DFT results

r²SCAN predicts that Fe2PtCu (Pmmn) has an energy above hull of 73 meV/atom, a cohesive energy of 4.85 eV/atom, a states at Fermi level of 0.50 per eV per atom, an unenhanced Sommerfeld coefficient of 4.72 mJ/(mol K²), a density of 11.96 g/cm³ and a formation energy with spin-orbit coupling of -0.114 eV/atom.